{"compound": "zirconium disulfide (ZrS2)", "space_group": "No. 166", "system": "holes", "method": "r2SCAN with spin–orbit coupling", "remark": "The undoped crystal's own electrons and holes change the coefficient by 10 μV/K or more up to 10¹⁸ per cm³ at 900 K, and the second set's often at heavier doping and lower temperature too. Those values hang on the gap, and on giving electrons and holes the same relaxation time. r2SCAN usually makes a gap too narrow. HSE06 gives these bands a gap of 1.62 eV", "Seebeck coefficient at 300 K (doping 1e+18 per cm³) [μV/K]": 593, "Seebeck coefficient at 300 K (doping 1e+19 per cm³) [μV/K]": 395, "Seebeck coefficient at 300 K (doping 1e+20 per cm³) [μV/K]": 196, "Seebeck coefficient at 300 K (doping 1e+21 per cm³) [μV/K]": 51}
{"compound": "AgPN2", "space_group": "I-42d", "system": "holes", "method": "HSE06 with spin–orbit coupling", "Seebeck coefficient at 900 K (doping 1e+18 per cm³) [μV/K]": 823, "Seebeck coefficient at 900 K (doping 1e+19 per cm³) [μV/K]": 624, "Seebeck coefficient at 900 K (doping 1e+20 per cm³) [μV/K]": 428, "Seebeck coefficient at 900 K (doping 1e+21 per cm³) [μV/K]": 240}
{"compound": "Sc3Zr2TiCo6", "space_group": "Cmmm", "system": "-2.4% biaxial strain in the (001) plane", "method": "r²SCAN", "remark": "doubtful; without LO-TO splitting", "highest zone-center phonon [cm⁻¹]": 285}
{"compound": "6H-silicon carbide", "system": "boron at the silicon position (B_Si), 2b site (1/3, 2/3, 0.17)", "method": "HSE", "remark": "further charges may be stable", "transition level above valence band (+1/0) [eV]": 0.27, "transition level below conduction band (+1/0) [eV]": 2.65, "transition level above valence band (0/-1) [eV]": 0.37, "transition level below conduction band (0/-1) [eV]": 2.54, "measured": "SiC (6H, P63mc): defect level above the valence band 698 meV, or 0.698 eV (for B, acceptor, hexagonal-like site, photoluminescence), defect level above the valence band 300 meV (for B, acceptor)"}
{"compound": "Bi2 Cu1 K1 S4", "space_group": "No. 36", "method": "r2SCAN+rVV10", "formation energy [eV per atom]": -0.66}
{"compound": "Ca1 Rh4 Sc3", "space_group": "No. 166", "system": "(0001) surface, terminated by Ca over Rh", "method": "r²SCAN", "work function [eV]": 2.46}
{"compound": "Ga1 Mn4 Nb1", "space_group": "No. 216", "method": "r²SCAN", "reflectance (450 nm) [%]": 57, "reflectance (550 nm) [%]": 61, "reflectance (633 nm) [%]": 64, "reflectance (650 nm) [%]": 65}
{"compound": "Lu1 Mo1 N3", "space_group": "No. 40", "method": "PET-OMAD-S (machine-learned potential)", "lowest optical phonon at the zone centre (negative if imaginary) [cm⁻¹]": 74.64}
{"compound": "SrLaSi4", "space_group": "I-4m2", "method": "vdW-DF3-opt2", "density of states within about 0.4 eV of the Fermi level [states/eV per atom]": 0.336}
{"compound": "Fr1 Mn1 O8 Se2", "space_group": "No. 12", "method": "r2SCAN+U shifted to the HSE06 gap", "refractive index at 589 nm (at 16° from a)": 1.71, "refractive index at 589 nm (along b)": 1.81, "refractive index at 589 nm (at 12° from c)": 1.82}
{"compound": "cesium trifluoromethoxide (CsCOF3)", "space_group": "No. 14", "system": "n-type conduction", "method": "r2SCAN with spin–orbit coupling", "Seebeck coefficient at 600 K (doping 1e+18 per cm³) [μV/K]": -506, "Seebeck coefficient at 600 K (doping 1e+19 per cm³) [μV/K]": -310, "Seebeck coefficient at 600 K (doping 1e+20 per cm³) [μV/K]": -133}
{"compound": "magnesium orthovanadate (Mg3V2O8)", "space_group": "No. 64", "method": "r²SCAN", "bulk modulus [GPa]": 120}
{"compound": "C2 Co1 Li2 O6", "space_group": "No. 14", "method": "r2SCAN+U shifted to the HSE06 gap", "refractive index at long wavelengths": 1.53, "electronic permittivity": 2.34, "refractive index at 589 nm": 1.55, "birefringence at long wavelengths": 0.077, "birefringence at 589 nm": 0.080, "Abbe number": 52}
{"compound": "Al1 Li1 O8 Sb4", "space_group": "No. 117", "method": "r²SCAN", "density [g/cm³]": 5.32, "energy above competing phases [meV/atom]": -3, "cohesive energy [eV/atom]": 4.57}
{"compound": "Al1 Mg4 Sc3", "space_group": "No. 71", "method": "r²SCAN", "shear modulus [GPa]": 32.9, "Young's modulus [GPa]": 81.9, "Poisson ratio": 0.24, "density [g/cm³]": 2.45, "hydrostatic bulk modulus [GPa]": 53.0, "universal anisotropy index": 3.0}
{"compound": "C2H4Ba2F2O6S2", "space_group": "No. 14", "method": "r2SCAN+rVV10", "mean Bader basin volume (Ba) [Å³]": 23.5, "mean Bader basin volume (H) [Å³]": 5.8, "mean Bader basin volume (C) [Å³]": 8.9, "mean Bader basin volume (O) [Å³]": 16.2, "mean Bader basin volume (S) [Å³]": 5.0, "mean Bader basin volume (F) [Å³]": 14.5}
{"compound": "Li5 N3 Si1", "space_group": "No. 15", "method": "r²SCAN", "energy above hull [meV/atom]": 102, "cohesive energy [eV/atom]": 3.79, "density [g/cm³]": 2.28, "measured": "Li5 N3 Si1 (cubic, Ia-3): density 2.23 g/cm³"}
{"compound": "Ca3 Fe1 N3", "space_group": "No. 63", "system": "(001) surface, film thickness 5.0 Å", "method": "HSE", "remark": "doubtful: it includes the strain energy of another functional's geometry", "surface energy [J/m²]": 0.90}
{"compound": "elpasolite K2LiAlH6", "method": "the Bethe-Salpeter equation (on r2SCAN's bands)", "binding energy of the lowest singlet exciton by the Bethe-Salpeter equation [eV]": 0.578, "separation of the lowest singlet from the first that isn't dark [meV]": 578, "height of the lowest singlet exciton above the lowest triplet [meV]": 220.3}
{"compound": "Br1 O4 Y3", "space_group": "No. 63", "system": "bromine vacancy defect (Vac_Br)", "method": "r2SCAN with HSE06 band edges", "transition level above valence band (+1/0) [eV]": 4.16, "transition level below conduction band (+1/0) [eV]": 1.61, "transition level above valence band (0/-1) [eV]": 4.90, "transition level below conduction band (0/-1) [eV]": 0.88}
{"compound": "ullmannite-type IrBiTe", "system": "(001) surface, film thickness 9.8 Å", "method": "r2SCAN+SOC", "work function [eV]": 4.51}
{"compound": "thulium pentaphosphide (TmP5)", "space_group": "No. 11", "method": "r²SCAN", "elastic constant (C44) [GPa]": 42.3, "elastic constant (C55) [GPa]": 47.8, "elastic constant (C66) [GPa]": 46.3, "elastic constant (C15) [GPa]": -14.5, "elastic constant (C25) [GPa]": 1.9, "elastic constant (C35) [GPa]": -14.2}
{"compound": "SrPO3F", "space_group": "P21/c", "system": "S substituting for F, 1 in 4", "method": "r2SCAN+D4", "net spin moment of the cell [μB]": 1, "largest spin moment on one atom [μB]": 0.471}
{"compound": "C1 O1 Ti2", "space_group": "No. 141", "system": "(110) surface, film thickness 6.0 Å", "method": "GGA-PBEsol", "density of states within about 0.2 eV of the Fermi level [states/eV per atom]": 0.571}
{"compound": "Cs4IrO4", "space_group": "C2/m", "method": "Boltzmann equation in r2SCAN", "share of the lattice thermal conductivity that is tunnelling between modes at 300 K by the Boltzmann equation in r2SCAN [%]": 15.06, "mean width of the phonons, as a share of their frequency, in r2SCAN at 300 K [%]": 5.1}
{"compound": "BaPd2AsSb", "space_group": "I4/mmm", "system": "+6.75% shear strain between [001] and [110]", "method": "r²SCAN", "density of states within about 0.2 eV of the Fermi level [states/eV per atom]": 0.398, "energy relative to the unstrained cell [meV/atom]": 13.68, "shear stress [GPa]": 2.794}
{"compound": "Bi4 Ir6 O19", "space_group": "No. 197", "method": "r²SCAN", "density [g/cm³]": 10.5}
{"compound": "Au1 H3 Na1 Rb1", "space_group": "No. 194", "method": "r²SCAN", "distance to the next valence band [eV]": 0.43}
{"compound": "CaCuO2", "space_group": "Cmcm", "system": "at 300 K", "method": "r²SCAN", "lattice thermal conductivity [W/(m K)]": 7.4, "isotopically pure lattice thermal conductivity [W/(m K)]": 7.5, "lattice thermal conductivity in 100 nm grains [W/(m K)]": 5.4, "lattice thermal diffusivity [mm²/s]": 2.7, "isochoric heat capacity [MJ/(m³ K)]": 2.73, "heat capacity weighted anharmonic linewidth percent of frequency": 2.9}
{"compound": "C1 Ge3 Si6 Sn2", "space_group": "No. 5", "system": "+0.8% isotropic strain within the (001) plane", "method": "GGA-PBEsol", "lowest optical phonon at the zone centre (negative if imaginary) [cm⁻¹]": 68.71}
{"compound": "amorphous Al53Ge36Sr11 oxide", "method": "r2SCAN with HSE06's shift", "remark": "a learned potential made the glass", "calculated Tauc gap [eV]": 4.605, "refractive index at 633 nm": 1.709}
{"compound": "Cr7 Nd8 O24 Y1", "space_group": "No. 2", "system": "(1-10) surface", "method": "r2SCAN+U", "surface energy [J/m²]": 1.56}